DFT results

## tetragonal YMnTiSn2 in No. 119
PBEsol results
remark: doubtful
cell volume V (10 atoms): 209.9 Å³

## double perovskite Ba2CoWO6
LDA results
cell volume (40 atoms): 498.4 Å³

## trigonal SrAlO2F in No. 143
r2SCAN results
volume of the unit cell: 415.8 Å³
number of atoms in the cell: 30

## tetragonal Nb5Si3 (pentaniobium trisilicide) in No. 140
r2SCAN results
unit cell volume (32 atoms): 515.5 Å³
volume per atom: 16.11 Å³

## cubic Hf3Pt in No. 223
r2SCAN results
conventional cell volume: 154.8 Å³
number of formula units Z: 2

## monoclinic TaPt2S3Te3 in No. 8
HSE06+D3(BJ) results
unit cell volume (Z = 2): 378.7 Å³

## Cs3SeS2 in P-62m
r2SCAN+rVV10 results
unit cell volume (Z = 2): 481.3 Å³

## Mo2RuNi in Cmmm
PBEsol results
unit cell volume (Z = 2): 108.8 Å³
volume per atom: 13.60 Å³

## hexagonal ordered Nb2In0.5Ga0.5C in No. 187
r2SCAN results
unit-cell volume (8 atoms): 121.0 Å³
volume per atom: 15.13 Å³

## monoclinic Na2SrBr4 in No. 12
PET-OMAD-S (machine-learned potential) results
volume of the unit cell (14 atoms): 446.0 Å³
volume per atom: 31.86 Å³

## orthorhombic PdNi2AgSn2 in No. 65
HSE03 results
cell volume V (12 atoms): 215.2 Å³

## tetragonal Ca3W2N6 in No. 139
HSE06 results
cell volume V (22 atoms): 296.0 Å³

## tetragonal LuIn2Si in No. 123
PW91 results
cell volume (Z = 1): 88.68 Å³
volume per atom: 22.17 Å³

## hexagonal Mg2CoSn in No. 194
PBEsol results
unit cell volume: 142.8 Å³
number of atoms in the cell: 8
volume per atom: 17.85 Å³

## monoclinic ordered Sr0.25Ca0.75O in No. 12
r2SCAN+U results
volume of the conventional unit cell: 234.1 Å³
number of atoms in the cell: 16
volume per atom: 14.63 Å³

## tetragonal TlBi(AsO4)2 in No. 82
r2SCAN+rVV10 results
unit cell volume (24 atoms): 289.4 Å³

## tetragonal AgIn2PS2 in No. 119
PBEsol results
unit cell volume (12 atoms): 293.2 Å³

## trigonal ordered Cd0.8Hg0.2Se in No. 156
PBEsol results
cell volume V (20 atoms): 568.5 Å³
volume per atom: 28.42 Å³

## monoclinic HfSbO4 in No. 12
rev-vdW-DF2 results
unit cell volume: 171.2 Å³
number of atoms in the cell: 12
volume per atom: 14.27 Å³

## trigonal SnSbSe3 in No. 164
r2SCAN results
cell volume (Z = 2): 279.2 Å³

## HfSi2C3 in P3m1
r2SCAN+rVV10 results
conventional cell volume: 68.23 Å³
number of formula units Z: 1
volume per atom: 11.37 Å³

## tetragonal Cu2AuAlS4 in No. 121
r2SCAN results
cell volume: 304.5 Å³
number of formula units Z: 2

## trigonal Mn2SnF6 in No. 162
PET-OMat-S (machine-learned potential) results
volume of the conventional unit cell: 141.2 Å³
number of atoms in the cell: 9

## A15 niobium-germanium
vdW-DF-cx results
unit-cell volume (8 atoms): 133.5 Å³

## Mn3Cr2Si3O12 garnet
r2SCAN+U results
unit-cell volume (160 atoms): 1635 Å³

## tetragonal TiMnSb in No. 129
r2SCAN results
unit cell volume (Z = 2): 110.8 Å³
volume per atom: 18.46 Å³

## tetragonal KLi2Te2 in No. 139
PBE results
conventional cell volume (Z = 2): 285.3 Å³

## rock salt lead(II) sulfide
PET-MAD-S 1.6 (machine-learned potential) results
conventional cell volume: 214.3 Å³
number of atoms in the cell: 8

## SrBiCuS3 in Cmcm
PBEsol results
conventional cell volume (Z = 4): 526.6 Å³

## monoclinic VNi2S6 in No. 12
rVV10 results
cell volume (Z = 2): 322.0 Å³

## monoclinic HfZrS2Se2 in No. 6
rVV10 results
unit-cell volume: 292.6 Å³
number of formula units Z: 2

## CdMnTe2 in P3m1
SevenNet-0 (machine-learned potential) results
remark: not the ground state
volume of the conventional unit cell (4 atoms): 136.9 Å³